triclinic intermetallic Ba$_{13}$In$_{2}$ (P$\bar{1}$, #2)
functional: r²SCAN
mean atoms-in-molecules (AIM) charge on Ba: 0.35 e
mean atoms-in-molecules (AIM) charge on In: -2.25 e

Sc2MnAl (P4/mmm)
functional: r²SCAN
volume magnetization μ$_{0M}$: 0.45 T
P(E$_{F}$): -36 %